DFT results

r²SCAN run on CsNd(SeO₃)₂ [C2/c, no. 15] finished: principal component of the electric field gradient at the cesium site = -9.45 ×10²¹ V/m², Cs quadrupolar asymmetry parameter ηQ = 0.34, modulus of the cesium nuclear quadrupole coupling e²Qq/h = 0.784 MHz, highest NQR transition frequency for Cs = 0.166 MHz, principal component of the electric field gradient at the selenium site = -34.8 ×10²¹ V/m², Se quadrupolar asymmetry parameter ηQ = 0.18
HSE run on Ca3SbBO3 [P63/mmc], F on O's site finished: ε(+/-) − Ev = 2.56 eV, Ec − ε(+/-) = 0.34 eV
HSE run on C₂₀H₂₆CoF₈N₄O₁₀ [P-1, no. 2] finished: calculated energy band gap = 4.79 eV
r²SCAN run on Cs3Cd2PaO6 [P-3m1] finished: Cs 5p electron count per atom (filled states) = 5.9, normalized first moment of the occupied Cs 5p projected density of states about the VBM = -8.02 eV, Cd 4d electron count per atom (filled states) = 9.9, normalized first moment of the occupied Cd 4d projected density of states about the VBM = -7.31 eV, Pa 6d electron count per atom (filled states) = 1.7, normalized first moment of the occupied Pa 6d projected density of states about the VBM = -2.62 eV
r²SCAN+rVV10 run on IOCl [P2₁/c, no. 14] finished: modulus of the chlorine nuclear quadrupole coupling e²Qq/h = 40.0 MHz, highest NQR transition frequency for Cl = 20.4 MHz, principal component of the electric field gradient at the oxygen site = 17.8 ×10²¹ V/m², O quadrupolar asymmetry parameter ηQ = 0.44, modulus of the oxygen nuclear quadrupole coupling e²Qq/h = 11.0 MHz, highest NQR transition frequency for O = 3.18 MHz
r²SCAN+rVV10 with HSE06 band edges run on Fm-3m Ba₂MgWO₆(111)/P6₃/mmc MoSe₂(0001) stack finished: valence-band offset (film minus the substrate) = 0.0130 eV, conduction-band offset (film minus the substrate) = 2.90 eV
r²SCAN run on NaGdAs2O7 [C2] finished: principal component of the electric field gradient at the sodium site = 1.41 ×10²¹ V/m², Na quadrupolar asymmetry parameter ηQ = 0.39, modulus of the sodium nuclear quadrupole coupling e²Qq/h = 3.55 MHz, highest NQR transition frequency for Na = 1.82 MHz, principal component of the electric field gradient at the gadolinium site = 6.09 ×10²¹ V/m², Gd quadrupolar asymmetry parameter ηQ = 0.27
r²SCAN run on PtAu4 [I4/m] finished: a-axis length = 6.440 Å, lattice constant c = 4.103 Å, volumetric mass density = 19.18 g cm⁻³, mean nearest-neighbor separation = 2.871 Å, shortest interatomic contact = 2.869 Å